DFT results

YAuAl4 (Cmcm)
functional: DFT (r2SCAN)
Re(ε) at 633 nm: -1.4
imaginary part of the dielectric function at 633 nm: 32

Ba5Bi2O2 (No. 123)
functional: r2SCAN+rVV10 and r2SCAN
frequency of the strongest IR mode: 121 cm^-1
highest infrared intensity among the vibrational modes: 2599 km/mol
total infrared absorption intensity: 4417 km/mol
ωLO,max: 302 cm^-1

KAuC2 (P42/mmc), -2.4% biaxial strain in the (001) plane
functional: r2SCAN+rVV10
E_strain: 22.38 meV per atom
half-trace of the in-plane stress tensor (compression negative): -6.644 GPa

RhPtSi (No. 216), substitutional Al impurity at the Pt site, 1 in every 8 substituted
functional: DFT (r2SCAN)
energy of substitution: 0.63 eV

KNaWBr6 (No. 163)
functional: r2SCAN+U+rVV10
mean Bader effective charge QB of K: 0.85 e
mean Bader effective charge QB of Na: 0.87 e
mean Bader effective charge QB of W: 1.88 e
mean Bader effective charge QB of Br: -0.60 e

Ta3Te4 (No. 12)
functional: DFT (r2SCAN)
5d orbital population per Ta atom (occupied states): 4.2
occupied Ta 5d band center relative to the Fermi level: -2.48 eV
5s orbital population per Te atom (occupied states): 1.7
occupied Te 5s band center relative to the Fermi level: -12.24 eV
5p orbital population per Te atom (occupied states): 4.2
occupied Te 5p band center relative to the Fermi level: -3.99 eV

rhombohedral BiAlO3 (No. 161), substitutional Si impurity at the Al site
functional: r2SCAN with HSE06 band edges
remark: further charges may be stable
(+/0) thermodynamic transition level above the valence band edge: 4.14 eV
(+/0) thermodynamic transition level below the conduction band edge: 0.00 eV

Mg2ZnWN4 (No. 121), holes
functional: r2SCAN + spin-orbit coupling
thermoelectric power (TEP) at 600 K with doping of 1e+18 per cubic centimetre: 772 uV/K
thermoelectric power (TEP) at 600 K with doping of 1e+19 per cubic centimetre: 573 uV/K
thermoelectric power (TEP) at 600 K with doping of 1e+20 per cubic centimetre: 376 uV/K
thermoelectric power (TEP) at 600 K with doping of 1e+21 per cubic centimetre: 188 uV/K

KCaCrCl6 (No. 163)
functional: hybrid DFT (HSE06)
magnitude of the largest Cr magnetic moment within atomic spheres: 2.77 μ_B

HfNbRh6 (No. 187)
functional: DFT (r2SCAN)
calculated band gap Eg: 0.00 eV

Lu(OH)3 (No. 148)
functional: r2SCAN + spin-orbit coupling
spin splitting of the valence band: 0.00 meV
k-linear spin-splitting coefficient of the valence band: 0.00 eV Å
spin splitting of the conduction band: 0.00 meV
conduction band spin splitting parameter αc: 0.00 eV Å

MoCr2MnAl2 (No. 99), (100) surface plane, a half-occupied layer of CrMnAl termination above MoCrAl
functional: DFT (r2SCAN)
surface energy σ: 2.22 J/m2